Mobile holes (h⁺) in brannerite-type ZnV2O6 was studied in r²SCAN+SOC, where its maximum power factor divided by relaxation time at 300 K equals 12 ×10¹⁰ W/(m K² s), its maximum power factor divided by relaxation time at 600 K equals 29 ×10¹⁰ W/(m K² s) and its maximum power factor divided by relaxation time at 900 K equals 39 ×10¹⁰ W/(m K² s).